Calculated properties

- Pt3Bi4Te2 (space group No. 157): DFT-PBEsol volume of the unit cell 233.5 Å³, number of atoms in the cell 9
- ScRuC2 (space group No. 129): HISS volume of the unit cell 91.29 Å³, number of atoms in the cell 8
- cubic GeTe (space group No. 225): MACE-MPA-0 (machine-learned potential) unit cell volume 217.0 Å³, number of atoms in the cell 8, volume per atom 27.12 Å³
- CsIrS2 (space group No. 164): r2SCAN+SOC cell volume (Z = 1) 91.31 Å³, volume per atom 22.83 Å³
- La3Ag2NiGa2Sn (space group No. 8): r2SCAN+rVV10 unit cell volume (Z = 4) 822.4 Å³
- GaBNP (space group P3m1): PET-OMat-S (machine-learned potential) unit cell volume 48.19 Å³, number of atoms in the cell 4
- SnGeSi2O8 (space group No. 5): MACE-MPA-0 (machine-learned potential) cell volume V 402.1 Å³, number of formula units Z 2
- Ti2HfIr2CoAl2 (space group No. 115): MACE-MPA-0 (machine-learned potential) unit cell volume (Z = 1) 121.6 Å³
- SiP (space group No. 160): HSE06+D3 unit cell volume (hexagonal axes, 12 atoms) 247.6 Å³, volume per atom 20.63 Å³
- TiNbAgAl5 (space group No. 123): DFT-PBEsol volume of the unit cell (Z = 1) 128.5 Å³, volume per atom 16.06 Å³
- TaTeS (space group No. 156): r2SCAN+rVV10 unit cell volume 69.36 Å³, number of formula units Z 1
- WPtAg (space group No. 129): PET-OMat-S (machine-learned potential) unit cell volume 98.05 Å³, number of atoms in the cell 6
- CuPtAl2 (space group Pmmm): optB88-vdW unit cell volume 57.57 Å³, number of formula units Z 1
- Ba6Se3Te2S (space group No. 12): TM cell volume V (Z = 2) 902.4 Å³
- CaFeIn3O4 (space group Cm): DFT (r2SCAN) unit-cell volume 2036 Å³, number of formula units Z 16
- Ca2Cu4Te3Se (space group No. 8): hybrid DFT (HSE06) volume of the unit cell (20 atoms) 463.2 Å³
- Pt7Li (space group No. 225): PET-OMAD-S (machine-learned potential) unit-cell volume (32 atoms) 465.3 Å³
- InAu2Sb3 (space group Imm2): PET-MAD-S 1.6 (machine-learned potential) unit cell volume 336.6 Å³, number of formula units Z 2
- C14 CeOs2 (space group No. 194): DFT (r2SCAN) volume of the unit cell (Z = 4) 218.6 Å³
- MgRhAl (space group No. 189): PET-MAD-S 1.6 (machine-learned potential) unit-cell volume (Z = 3) 145.1 Å³, volume per atom 16.13 Å³
- Ca2BiF (space group P4/nmm): r2SCAN+D3(BJ)-ATM+SOC unit cell volume 190.3 Å³, number of formula units Z 2
- InAlAsSb (space group No. 156): DFT (r2SCAN) cell volume (4 atoms) 115.7 Å³
- WCo2Ir (space group No. 63): DFT (r2SCAN) unit cell volume 201.9 Å³, number of atoms in the cell 16
- BNO4 (space group No. 19): r2SCAN+rVV10 unit cell volume (Z = 4) 289.9 Å³